DFT results

compound, symmetry, system, method, remark, result, experimental value
silver monofluoride, P6_3/mmc, -, DFT (r2SCAN), -, principal component of the electric field gradient at the silver site -5.14 ×10²¹ V/m²; EFG asymmetry (Ag) 0.00; principal component of the electric field gradient at the fluorine site 4.05 ×10²¹ V/m²; EFG asymmetry (F) 0.00, -
Ga2S3, Imm2, "Mg on Ga's site, in the growth that favours it most", r²SCAN with HSE06 band edges, -, formation energy with the Fermi level at midgap 0.29 eV, -
ZrNiRuAl, F-43m, -, DFT (r2SCAN), -, magnetization M 0.16 μB per atom, -
TbCo9Si4, I4/mcm, -, DFT (r2SCAN), -, mass density 7.89 g/cc, -
Ga2SnSe4, Cccm, electrons, HSE06 with spin–orbit coupling, -, "Seebeck coefficient (1e+18 cm⁻³ doping, 600 K) -634 uV/K; Seebeck coefficient (1e+19 cm⁻³ doping, 600 K) -436 uV/K; Seebeck coefficient (1e+20 cm⁻³ doping, 600 K) -248 uV/K; Seebeck coefficient (1e+21 cm⁻³ doping, 600 K) -98 uV/K", -
chalcopyrite silver aluminum disulfide, -, -, r²SCAN+D3(BJ)-ATM, -, one-third of the trace of the high-frequency dielectric tensor 5.287; mean long-wavelength refractive index 2.299; signed birefringence (nε − nω) -0.078, refractive index 2.3 (chalcopyrite)
NiGaGe, F-43m, -, DFT (r2SCAN), -, optical absorption per unit volume of a small spherical particle in water between 400 and 700 nm 11 μm²/μm³; optical absorption per unit volume of a small spherical particle in water between 700 and 1350 nm 7.4 μm²/μm³, -
Hf5Ir3, P6_3/mcm, -, DFT (r2SCAN), -, mean Hf Bader volume 14.6 Å3; mean Ir Bader volume 25.8 Å3, -
LiMnO4, Cmcm, at 300 K, DFT (r2SCAN), -, frequency below which phonons contribute 50% of κL in 100 nm grains 74 cm⁻¹; frequency below which phonons contribute 90% of κL in 100 nm grains 146 cm⁻¹, -
BaAg2S2, P-3m1, "gadolinium-for-silver substitution, under the most favorable growth conditions for the defect", r²SCAN with HSE06 band edges, further charges may be stable, energy of formation for net charge 0 with the electron chemical potential at the VBM 3.78 eV, -
dibarium silicide, Pnma, -, DFT (r2SCAN), -, energy separation between the two highest valence bands 0.19 eV, -
Sr2SnSe4, Ama2, -, r²SCAN+rVV10, -, energy separation between the two highest valence bands 0.00 eV, -